Computed values

According to rSCAN, RuSi2 in Fm-3m has a unit cell volume of 179.0 Å³ and a number of formula units Z of 4.
At the DFT (r2SCAN) level, ScRhPdCd in F-43m shows a unit cell volume of 266.6 Å³ and a number of atoms in the cell of 16.
At the HSEsol+SOC level, RuIr3 in Cmmm shows a unit cell volume of 108.6 Å³ and a number of atoms in the cell of 8.
At the DFT (LDA) level, Ni2AlSb in Pmn21 shows a unit cell volume (Z = 2) of 112.2 Å³.
According to r2SCAN+rVV10, LiAgPuBr6 in P-31c has a unit cell volume of 512.8 Å³ and a number of formula units Z of 2.
According to DFT (r2SCAN), RhGa2O6 in Pnnm has a unit cell volume (Z = 2) of 191.1 Å³.
At the DFT-PBE level, InB2Sb3 in Imm2 shows a unit cell volume of 278.6 Å³ and a number of formula units Z of 2.
At the MACE-MPA-0 (machine-learned potential) level, Cs2Rb2OBr2 in I4/mmm shows a unit cell volume (14 atoms) of 573.1 Å³.
According to DFT (r2SCAN), FePd2Pt5 in P4/mmm has a unit cell volume of 119.0 Å³, a number of atoms in the cell of 8 and a volume per atom of 14.88 Å³.
At the r2SCAN+D3(BJ) level, TaNbW2Se3S5 in Pm shows a unit cell volume (12 atoms) of 236.3 Å³.
According to DFT (r2SCAN), BiRh2Te3 in P21 has a unit cell volume of 279.1 Å³ and a number of atoms in the cell of 12.
According to DFT-PBEsol, HfTi2W2N5 in R3m has a unit cell volume (hexagonal axes) of 298.6 Å³ and a number of formula units Z of 3.
According to DFT (r2SCAN), Hf2NbIn in Cmcm has a unit cell volume (Z = 4) of 330.1 Å³.
At the DFT-PBEsol level, Y3Si7 in Cmmm shows a unit cell volume of 367.5 Å³ and a number of atoms in the cell of 20.
According to DFT (r2SCAN), La2PtZn5 in Cmcm has a unit cell volume of 647.0 Å³ and a number of atoms in the cell of 32.
According to SCAN, SnPb2S3 in I4/mmm has a unit cell volume of 308.4 Å³ and a number of formula units Z of 2.
At the DFT (r2SCAN) level, Ru2RhGa3 in Cmmm shows a unit cell volume (12 atoms) of 161.6 Å³.
At the PET-OMat-S (machine-learned potential) level, SnZnSSe in Pmmn shows a unit cell volume (8 atoms) of 184.6 Å³.
At the DFT (r2SCAN) level, FeCu4Se2S2 in Fmm2 shows a unit cell volume (36 atoms) of 643.3 Å³.
According to MACE-MPA-0 (machine-learned potential), AgAl2Te4 in P-42m has a unit cell volume (Z = 1) of 227.8 Å³ and a volume per atom of 32.55 Å³.
At the r2SCAN+rVV10 level, RuWO4N in C2/m shows a unit cell volume of 333.5 Å³ and a number of atoms in the cell of 28.
At the DFT-PBE level, ZrSiC2 in P63mc shows a unit cell volume (Z = 2) of 107.5 Å³ and a volume per atom of 13.44 Å³.
According to hybrid DFT (HSE06), Sr6IrO in P-31m has a unit cell volume (Z = 1) of 323.8 Å³.
According to r2SCAN+rVV10, C3H4N4 in P21/c has a unit cell volume (44 atoms) of 401.7 Å³.
According to PET-OMat-S+D3(BJ) (machine-learned potential), Zn3S2Se in Cmc21 has a unit cell volume of 491.8 Å³ and a number of atoms in the cell of 24.
According to r2SCAN+U, NaNbF6 in C2/m has a unit cell volume (16 atoms) of 280.3 Å³.
At the r2SCAN+D3(BJ)-ATM level, Zr2O in P42/mnm shows a unit cell volume of 95.42 Å³ and a number of formula units Z of 2.
At the DFT (r2SCAN) level, Ag3O in P-31m shows a unit cell volume of 121.9 Å³ and a number of formula units Z of 2.
At the rev-vdW-DF2 level, AuInPd in F-43m shows a unit cell volume (Z = 4) of 251.4 Å³ and a volume per atom of 20.95 Å³.
According to MS1, Sc2BiO2 in I4/mmm has a unit cell volume (Z = 2) of 173.9 Å³ and a volume per atom of 17.39 Å³.
According to DFT-PBEsol, Fe12Al3Ga in Imm2 has a unit cell volume (32 atoms) of 371.5 Å³ and a volume per atom of 11.61 Å³.
At the PET-OMat-S+D3(BJ) (machine-learned potential) level, CdTiN2 in Pna21 shows a unit cell volume (16 atoms) of 222.6 Å³.